DFT results

AuCu3-type In3Sc (No. 221) | DFT-PBE | unit cell volume 93.92 Å³ | number of formula units Z 1
F6MgPb2 (No. 41) | hybrid DFT (HSE06) | conventional cell volume 518.0 Å³ | number of atoms in the cell 36 | volume per atom 14.39 Å³
Mo2Se8Zr (No. 12) | rVV10 | unit cell volume (22 atoms) 580.1 Å³
Ca2AlOsO6 (P21/c) | DFT (r2SCAN) | conventional cell volume (Z = 2) 215.8 Å³
LiHfRhSi (F-43m) | PET-MAD-S 1.6 (machine-learned potential) | volume of the unit cell (16 atoms) 230.1 Å³ | volume per atom 14.38 Å³
rock-salt ClRb | DFT-PBEsol | unit cell volume (Z = 4) 280.0 Å³
pilsenite (Bi4Te3) | PET-OMAD-S (machine-learned potential) | conventional cell volume (hexagonal axes) 705.1 Å³ | number of formula units Z 3
CdSnSeBr2 (Pnma) | r2SCAN+rVV10 | cell volume 583.6 Å³ | number of formula units Z 4
CaCl3Ni (No. 221) | MACE-MPA-0 (machine-learned potential) | cell volume (Z = 1) 105.1 Å³
CrHfO7Ti (No. 5) | r2SCAN+rVV10 | unit cell volume 297.0 Å³ | number of atoms in the cell 20
ClNbSe (No. 160) | vdW-DF-cx | volume of the conventional unit cell (hexagonal axes, 9 atoms) 185.0 Å³
BN (Fmm2) | DFT (LDA) | unit cell volume 70.28 Å³ | number of formula units Z 4 | volume per atom 8.785 Å³
N2NbTa (No. 8) | MACE-MPA-0 (machine-learned potential) | conventional cell volume 349.3 Å³ | number of formula units Z 8
Cs2NiFeS4 (Fddd) | r2SCAN+rVV10 | unit-cell volume (64 atoms) 1805 Å³
B2BeIr5Mg2 (No. 127) | DFT-PBE | unit cell volume (Z = 2) 248.6 Å³
zinc-blende BeSe | PET-OMAD-S (machine-learned potential) | conventional cell volume 135.1 Å³ | number of atoms in the cell 8 | volume per atom 16.89 Å³
Sb4Se3Te3 (No. 8) | PBE+D3(BJ) | unit cell volume 570.8 Å³ | number of formula units Z 2
Mo3MnB4 (Pmm2) | DFT (r2SCAN) | cell volume V 79.44 Å³ | number of atoms in the cell 8 | volume per atom 9.930 Å³
Hg2Zn2STe2Se (Pm) | Stillinger-Weber (force field) | unit cell volume 217.8 Å³ | number of atoms in the cell 8 | volume per atom 27.23 Å³
NbO6TiV (No. 8) | MACE-MPA-0 (machine-learned potential) | unit cell volume (Z = 2) 219.2 Å³ | volume per atom 12.18 Å³
ordered Zn0.5Cd0.5S0.5Se0.5 (No. 6) | DFT-PBE | cell volume (8 atoms) 197.9 Å³ | volume per atom 24.73 Å³
FeIr4 (No. 166) | MACE-MPA-0 (machine-learned potential) | cell volume (hexagonal axes, 15 atoms) 210.7 Å³
HfTaCN (R-3m) | PET-MAD-S 1.6 (machine-learned potential) | unit cell volume (hexagonal axes, 24 atoms) 274.8 Å³ | volume per atom 11.45 Å³
Cs2F6Pd (No. 225) | SCAN+rVV10 | cell volume V 692.6 Å³ | number of atoms in the cell 36
Au3Ga2Y (No. 12) | DFT (r2SCAN) | unit cell volume 454.1 Å³ | number of formula units Z 4 | volume per atom 18.92 Å³
O6Pb2SbSc (No. 139) | PET-OMat-S (machine-learned potential) | conventional cell volume (20 atoms) 274.5 Å³
ordered AgIn0.5Ga0.5O2 (No. 164) | DFT (r2SCAN) | volume of the unit cell 106.8 Å³ | number of atoms in the cell 8 | volume per atom 13.35 Å³
Cs10P2Te3 (Cmmm) | DFT (r2SCAN) | volume of the unit cell 1500 Å³ | number of atoms in the cell 30
ordered Ba0.5Sr0.5PdSiGe2 (No. 38) | vdW-DF3-opt1 | conventional cell volume 405.1 Å³ | number of atoms in the cell 20 | volume per atom 20.26 Å³
BiP2RbSe6 (No. 4) | DFT-PBE | conventional cell volume 610.6 Å³ | number of formula units Z 2
GdAgGe (P-62m) | RPBE | unit-cell volume (9 atoms) 199.8 Å³ | volume per atom 22.20 Å³
delafossite CoO2Pd (No. 166) | DFT-PBE | cell volume V (hexagonal axes, Z = 3) 126.5 Å³